{"formula": "Hf1 Mg2 Pd3", "sg": "Cmmm, #65", "xc": "DFT (r2SCAN)", "reflectivity (450 nm) [%]": 51, "reflectivity (550 nm) [%]": 62, "reflectivity (633 nm) [%]": 66, "reflectivity (650 nm) [%]": 66}
{"formula": "(110) Hf1 Sn1 Ta1 surface", "sg": "I4/mmm, #139", "case": "outermost layer Ta, subsurface HfSn", "xc": "DFT (r2SCAN)", "work function Φ [eV]": 3.99}
{"formula": "Ga3 Pt4 Sc1 Y2", "sg": "P4̄m2, #115", "xc": "DFT (r2SCAN)", "avg. Bader vol. (Y) [Å^3]": 15.7, "avg. Bader vol. (Sc) [Å^3]": 10.7, "avg. Bader vol. (Pt) [Å^3]": 25.3, "avg. Bader vol. (Ga) [Å^3]": 15.1}
{"formula": "CaAg2O4", "sg": "I41/a", "case": "Ni on Ca's site, in equilibrium with the phases into which the crystal would decompose", "xc": "r2SCAN with HSE06 band edges", "defect formation energy at the valence band maximum (q = +1) [eV]": 1.28, "defect formation energy at the valence band maximum (q = 0) [eV]": 2.38}
{"formula": "N3 Y1 Zn3", "sg": "P6₃/mmc, #194", "case": "carbon on the nitrogen site (C_N), 4f site (1/3, 2/3, 0.08), chemical potentials fixed by the decomposition products", "xc": "r2SCAN with HSE06 band edges", "defect formation energy with E_F halfway between the VBM and CBM [eV]": 3.00}
{"formula": "La1 O1 Sb1 Zn1", "sg": "P4/nmm, #129", "xc": "r2SCAN+rVV10", "ρ_calc [g/cm^3]": 6.73, "E_compound − E_competing phases [meV atom⁻¹]": -76, "cohesive energy of the solid [eV/atom]": 4.85}
{"formula": "Ba3 Pt3 Zn8", "sg": "Immm, #71", "xc": "DFT (r2SCAN)", "resistivity × MFP, worst axis [×10⁻¹⁶ Ω m²]": 30.2}
{"formula": "ScAl₃(110)/ferroelectric orthorhombic ZrO₂(110) stack", "xc": "r2SCAN+rVV10", "remark": "this method failed a lab check: work of separation", "separation work [J/m²]": 1.72}
{"formula": "K3Lu(PO4)2", "sg": "P21/m", "xc": "DFT (r2SCAN)", "elastic constant C46 [GPa]": 13.0}
{"formula": "V3O3(PO4)2", "sg": "P21/c", "xc": "r2SCAN+U", "magnetic moment per atom [μB per atom]": 0.19}
{"formula": "AsPS3", "sg": "Ima2", "xc": "r2SCAN+rVV10", "effective mass of electrons [m0]": 0.78}
{"formula": "Cu2 Pd6 Zn1", "sg": "C2/m, #12", "xc": "DFT (r2SCAN)", "absorption cross section per unit volume of a small sphere in water from 400 to 700 nm [μm²/μm³]": 18, "absorption cross section per unit volume of a small sphere in water from 700 to 1350 nm [μm²/μm³]": 3.7}
{"formula": "Ag1 In3 Mg3 Rh2", "sg": "P6̄2m, #189", "xc": "DFT (r2SCAN)", "absorption cross section per unit volume of a small sphere in water from 400 to 700 nm [μm²/μm³]": 16, "absorption cross section per unit volume of a small sphere in water from 700 to 1350 nm [μm²/μm³]": 5.7}
{"formula": "F7 Tl1 Y2", "sg": "Cmmm, #65", "xc": "DFT (r2SCAN)", "ΔE_f [eV/atom]": -3.94}
{"formula": "Cs2GaH5", "sg": "I4mm", "xc": "r2SCAN shifted to the HSE06 gap", "static refractive index n(0)": 1.73, "ε_∞": 3.01, "n(589 nm)": 1.79, "long-wavelength Δn": 0.073, "Δn(589 nm)": 0.097, "direct optical absorption onset E_onset at 1 μm⁻¹ [eV]": 2.99}
{"formula": "interface of AgNbO₃ with BaTiO₃ on GdScO₃(001)", "xc": "a dielectric-dependent hybrid+SOC", "valence band offset ΔE_v (positive if lower in BaTiO₃) [eV]": 0.561, "theoretical energy gap of AgNbO₃ [eV]": 2.268, "theoretical energy gap of BaTiO₃ [eV]": 3.199}
{"formula": "titanium diantimonide", "sg": "I4/mcm, #140", "xc": "DFT (r2SCAN)", "remark": "without LO-TO splitting", "highest optical phonon frequency at Γ [1/cm]": 276}
{"formula": "RbCuPuS3", "sg": "Cmcm", "xc": "r2SCAN+rVV10", "magnetization [T]": 0.32}
{"formula": "In1 Sc1", "sg": "Cmcm, #63", "xc": "DFT (r2SCAN)", "avg. Bader vol. (Sc) [Å^3]": 14.4, "avg. Bader vol. (In) [Å^3]": 31.9}
{"formula": "cotunnite-type europium(II) chloride", "xc": "r2SCAN+rVV10", "one-dimensional r.m.s. amplitude of vibration of europium atoms at 0 K [angstrom]": 0.041, "one-dimensional r.m.s. amplitude of vibration of chlorine atoms at 0 K [angstrom]": 0.059}
{"formula": "F1 Mo1 O4 Sm1", "sg": "P2₁/c, #14", "case": "at T = 300 K", "xc": "DFT (r2SCAN)", "κ_lat (a axis) [W/(m·K)]": 2.1, "lattice thermal conductivity along the b axis [W/(m·K)]": 1.8, "lattice thermal conductivity along [001] [W/(m·K)]": 2.4}
{"formula": "In11 Y3", "sg": "Immm, #71", "xc": "DFT (r2SCAN)", "resistivity × MFP, worst axis [×10⁻¹⁶ Ω m²]": 21.3}
{"formula": "Ca2 O6 Sb1 Y1", "sg": "R3, #146", "xc": "HSE06+BSE", "binding energy E_b of the lowest-energy direct exciton [eV]": 1.106, "E_X (lowest bright state) [eV]": 5.216, "refractive index at λ = 589 nm from the Bethe–Salpeter equation": 1.959}
{"formula": "C10H9NO2", "sg": "P21", "case": "at 4 GPa", "xc": "r2SCAN+D3(BJ)", "longest O–X distance (X = first-shell neighbor) [angstrom]": 1.215, "ΔV/V [%]": -16.27}